Simulation summary

Task: estimate the DFT-r2SCAN result for Ga on the Cu site in anti-ReO3 copper nitride (1 in 24).
Answer: cell parameter a 3.791 angstrom, average bond length at the dopant site (2 nearest neighbors) 2.584 angstrom and lattice volume change on a per-atom basis 0.181 %

Task: estimate the DFT-r2SCAN result for intermetallic Mg3Ga in #139.
Answer: imaginary part of the interband dielectric function at 0.5 eV 34, imaginary part of the interband dielectric function at 0.75 eV 42, imaginary part of the interband dielectric function at 1 eV 53, imaginary part of the interband dielectric function at 1.25 eV 53, imaginary part of the interband dielectric function at 1.5 eV 46 and imaginary part of the interband dielectric function at 2 eV 17

Q: What does r2SCAN with HSE06 band edges give for interstitial Cr in C in Fd-3m?
A: The E_CBM - E(−1/−2) is 0.06 eV.

Q: What does r2SCAN+rVV10 with HSE06 band edges give for trigonal Ag2F(01-11) deposited on rhombohedral SmSI(0001) (remark: this method failed a lab check: a barrier's change between two metals on one substrate; 4f levels left out)?
A: The Ec − EF at the interface is 0.63 eV and the EF − Ev at the interface is 2.55 eV.

Task: estimate the r2SCAN+rVV10 result for the (010) surface plane of niobium tungsten ruthenium oxide Nb2WRuO8 in #65 (6.9 Å film).
Answer: DOS near EF (about ±0.2 eV) 0.489 states/eV per atom

Q: What does DFT-r2SCAN give for Ga2O7Si2 in #14?
A: The shear modulus is 71.1 GPa, the elastic modulus is 181 GPa, the negative ratio of transverse to axial strain is 0.27, the density is 4.24 g/cc, the B is 121 GPa and the Ranganathan–Ostoja-Starzewski anisotropy index is 0.38.

Task: estimate the r2SCAN+rVV10 result for tetragonal Cu2CdGeSe4(001) deposited on orthorhombic SrSnO3(010).
Answer: work of separation 0.83 J m-2, shortest interfacial contact distance 2.02 angstrom and interface dipole barrier -0.42 eV

Q: What does DFT-r2SCAN give for triiron silicide in #194?
A: The compression modulus is 168 GPa.

Q: What does DFT-r2SCAN give for the zirconium indium tin carbide Zr4InSnC2 in #187?
A: The electric field gradient Vzz at C is 0.12 ×10²¹ V/m² and the asymmetry parameter of the electric field gradient at C is 0.00.

Q: What does harmonic phonons in HSE06 (with PBEsol+U's Born charges) give for FeGe2MgO6 in #15?
A: The mean phonon wavenumber at the HSE06 level is 399 cm-1, the vibrational zero-point energy (ZPE) with the HSE06 hybrid functional is 74.2 meV atom⁻¹, the wavenumber of the softest cell-doubling phonon with the HSE06 hybrid functional (negative when imaginary) is 77 cm-1, the highest HSE06 phonon frequency is 900 cm-1, the rms vibrational amplitude of magnesium along a single axis at 0 K with the HSE06 hybrid functional is 0.052 angstrom and the HSE06 mean force constant of Mg is 147.2 N/m.

Q: What does DFT-r2SCAN give for intermetallic BaLa14Y in #38?
A: The worst-axis ρ0λ is 42.1 ×10⁻¹⁶ Ω m².

Task: estimate the r2SCAN+rVV10 result for the cesium lithium mercury sulfide CsLiHgS2 in #67.
Answer: electric field gradient Vzz at Cs 2.25 ×10²¹ V/m², asymmetry parameter of the electric field gradient at Cs 0.67, magnitude of e²qQ/h at the Cs site 0.187 MHz, highest-frequency Cs NQR line 0.038 MHz, electric field gradient Vzz at Li 0.06 ×10²¹ V/m² and asymmetry parameter of the electric field gradient at Li 0.07